Simulation summary

Compound  Symmetry  System  Method  max. power factor/τ (T = 300 K) [×10¹⁰ W/(m K² s)]  max. power factor/τ (T = 600 K) [×10¹⁰ W/(m K² s)]  max. power factor/τ (T = 900 K) [×10¹⁰ W/(m K² s)]
scheelite O₄SrW  I4₁/a  p-type transport  r²SCAN with spin–orbit coupling  14  22  24